First-principles data

formula & space group & method & result \\
\hline
monoclinic AgBi2InS5 & C2/m, #12 & r²SCAN & unit cell volume (36 atoms) 855.4 Å³; volume per atom 23.76 Å³ \\
trigonal PbTi2SiO8 & P3m1, #156 & PET-OMAD-S (machine-learned potential) & volume of the unit cell (Z = 1) 291.4 Å³; volume per atom 24.29 Å³ \\
low cristobalite (SiO2) & - & PBEsol & volume of the unit cell (12 atoms) 179.1 Å³ \\
tetragonal CdPd5Zn2 & P4/mmm, #123 & MACE-MPA-0 (machine-learned potential) & volume of the unit cell (16 atoms) 250.0 Å³ \\
rhombohedral LaScO3 & R-3c, #167 & optB88-vdW & unit cell volume (hexagonal axes) 402.9 Å³; number of formula units Z 6; volume per atom 13.43 Å³ \\
hexagonal LaZn5 & P6/mmm, #191 & PET-OMAD-S (machine-learned potential) & volume of the unit cell (Z = 1) 104.1 Å³ \\
NiAs-type AlAs & P6_3/mmc, #194 & WC & volume of the conventional unit cell 72.59 Å³; number of atoms in the cell 4 \\
orthorhombic Sr3Hf2O7 & Pbcn, #60 & r2SCAN+rVV10 & unit cell volume (48 atoms) 693.6 Å³ \\
orthorhombic BaAu2InS4 & I222, #23 & r²SCAN & conventional cell volume 396.9 Å³; number of formula units Z 2 \\
rhombohedral LaBN2 & R-3c, #167 & r²SCAN & cell volume (hexagonal axes) 938.9 Å³; number of formula units Z 18 \\
tetragonal ZrTa7NbS & P4/nmm, #129 & PBE & unit-cell volume (20 atoms) 369.8 Å³ \\
triclinic KHSO4·H2O & P1, #1 & r2SCAN+rVV10 & cell volume (10 atoms) 125.8 Å³ \\
cubic ZrTi3N4 & Pm-3m, #221 & r²SCAN & volume of the conventional unit cell (8 atoms) 81.92 Å³ \\
monoclinic TaP2 & C2/m, #12 & PET-OMAD-S (machine-learned potential) & unit-cell volume (Z = 4) 186.8 Å³; volume per atom 15.56 Å³ \\
Fe2P-type Ni2P & - & rVV10 & volume of the conventional unit cell (Z = 3) 103.0 Å³ \\
hexagonal KPt5 & P6/mmm, #191 & r²SCAN & unit cell volume 111.6 Å³; number of atoms in the cell 6; volume per atom 18.60 Å³ \\